- CdGa2SiO6 (C2/c, No. 15): DFT (r2SCAN) electron effective mass at 10° from the normal to the ab plane 0.34 m0, electron effective mass along b 0.36 m0, electron effective mass along a direction 10° from [100] 0.39 m0
- NiCu5Zn4 (P4/mmm, No. 123): DFT (r2SCAN) hyperbolic window width 0.00 eV, average interband contribution to Im(ε) in the 800–2500 nm range 30